DFT results

GGA-PBEsol run on Sb3Se4, neutral Se vacancy (6-fold site) in a sheet, 28-atom cell finished: separation of the outermost nuclei along the surface normal = 10.02 Å, average outward displacement of the defect's nearest neighbors = -0.459 Å, maximum host-atom displacement = 2.571 Å
GGA-PBEsol run on Hf4S7Se, neutral missing Hf atom (site 2 of 4) in a sheet, cell size N_atoms = 36 finished: separation of the outermost nuclei along the surface normal = 3.443 Å